{"formula": "orthorhombic Zr3NiO", "sg": "#63", "xc": "r2SCAN", "volume of the conventional unit cell [Å³]": 320.8, "number of formula units Z": 4}
{"formula": "hexagonal AgBGe", "sg": "#194", "xc": "PBEsol", "volume of the conventional unit cell [Å³]": 88.00, "number of atoms in the cell": 6}
{"formula": "tetragonal NaInAl2Se4", "sg": "#97", "xc": "r2SCAN+rVV10", "volume of the conventional unit cell (16 atoms) [Å³]": 385.6}
{"formula": "Pb2Si3", "sg": "C2/m", "xc": "PET-OMat-S (machine-learned potential)", "volume of the conventional unit cell (20 atoms) [Å³]": 554.3, "volume per atom [Å³]": 27.71}